Computed values

Crystal  Space group  Case  Method  Mean NN distance [Å]  Shortest Sc–X distance (X in the first shell) [Å]  d_max from Sc to its first coordination shell [Å]
lanthanum scandium aluminum oxide (LaScAl2O6)  P-3m1  uniaxially strained by +1.5% along [11-20], zero transverse strain  r2SCAN  1.933  2.186  2.203